DFT results

Ta2Se (No. 129) (-1.6% uniaxial deformation along [110]) was studied in r2SCAN+D3(BJ), where its mean transverse strain equals 0.485 %.
Within r²SCAN, TaRuSi (Pnma) is found to have a states at the Fermi level of 0.63 per eV per atom.